Calculated properties

| compound | symmetry | method | energy above hull (E_hull) [meV atom⁻¹] | cohesion energy [eV/atom] | electronic density of states at the Fermi level N(EF) [per eV per atom] | Sommerfeld constant without mass enhancement [mJ/(mol K²)] | density ρ [g/cm3] | formation energy per atom including spin-orbit coupling [eV/atom] |
|---|---|---|---|---|---|---|---|---|
| Hf₅BN₄ | #87 | r2SCAN | 0.0 | 7.43 | 0.23 | 5.4 | 13.23 | -1.713 |
| CrSnV₃Te₈ | #160 | r²SCAN+rVV10 | 47 | 3.69 | 0.24 | 7.3 | 6.14 | -0.446 |